First-principles data

formula  symmetry  functional  result
(0001)-oriented SbAs surface  P6_3mc, hexagonal  r2SCAN meta-GGA  specific surface energy 0.01 J/m2
BaPdAg2In  Imm2, orthorhombic  r2SCAN meta-GGA  average Ba Bader charge 1.28 e; average Pd Bader charge -0.79 e; average Ag Bader charge -0.37 e; average In Bader charge 0.25 e
Mn2AuTe6  Pbca, orthorhombic  r2SCAN meta-GGA  total magnetic moment per atom 0.00 μB/atom
In2Ga5P3As4  R3m, rhombohedral  DFT-LDA  ΔH_f -0.28 eV atom⁻¹